Computed values

GeBi₂Se₄ (R3̄m, No. 166), ε_biax = -1.6% in the (0001) plane by GGA-PBEsol => mean atomic volume 24.3 Å³ per atom
InAl4S7 (Pmn21) by r2SCAN meta-GGA => mean Bader effective charge QB of In 1.04 e, mean Bader effective charge QB of Al 2.35 e, mean Bader effective charge QB of S -1.49 e
Al₂SiTe (I4̄2d, No. 122), substitutional nitrogen on the silicon site by r2SCAN+rVV10 with HSE06 band edges (remark: further charges may be stable) => emission linewidth at room temperature for hole capture by the -1 charge state 0.37 eV
intermetallic Zr₂FeRu (P4/mmm, No. 123) by r2SCAN meta-GGA => shear elastic modulus 75.4 GPa, modulus of elasticity in tension 196 GPa, Poisson ratio (ν) 0.30, mass density 8.40 g cm⁻³, bulk modulus 161 GPa, universal anisotropy index (5G_V/GR + KV/KR − 6) 0.64
MgTiN₂ (magnesium titanium nitride) (R3̄m, No. 166) by evGW0 => calculated bandgap 1.49 eV
intermetallic ScPtSn (P6̄2m, No. 189) by r2SCAN meta-GGA => volume-normalised absorption cross-section of a small spherical particle in water over 400–700 nm 11 μm²/μm³, volume-normalised absorption cross-section of a small spherical particle in water over 700–1350 nm 3.8 μm²/μm³
intermetallic AgAu (P4/nmm, No. 129), SL with (m, n) = (2, 2) by r2SCAN meta-GGA (remark: doubtful: the cells may differ in a second way, such as a distortion that only some of them made, so their differences needn't come from the stated change) => ⟨dNN⟩ 2.846 angstrom, unit-cell edge length a 3.449 angstrom, lattice parameter c 5.925 angstrom, mean Au–neighbor distance (8 nearest neighbors) 2.856 angstrom, mean Ag–neighbor distance (8 nearest neighbors) 2.851 angstrom
intermetallic TaAl₂ (Cmcm, No. 63) by GGA-PBEsol => electronic density of states near the Fermi level (within about 0.2 eV) 0.335 states/eV per atom
YSn2 (Cmcm), (001) surface, ending in half a plane of YSn2 over YSn2 by r2SCAN meta-GGA => scalar surface stress ½ Tr f (positive if tensile) 1.2 N/m
LaPdPt (Cmcm) by r2SCAN meta-GGA => reflectance at 450 nm 49 %, reflectance at 550 nm 46 %, reflectance at 633 nm 49 %, reflectance at 650 nm 50 %
MgAl₂N (magnesium aluminum nitride) (P6₃/mmc, No. 194) by SevenNet-0 (machine-learned potential) (remark: doubtful: it relaxed to a cell whose proportions differ from the given one's by over 8%) => min. optical phonon freq. at Γ (imag. as negative) 26.02 cm-1
Rb₂CsKAg₄Se₄ (C2/m, No. 12), cell parameters taken from Rb₂CsKAg₄Te₄ by PET-OMat-S (machine-learned potential) => min. optical phonon freq. at Γ (imag. as negative) 26.03 cm-1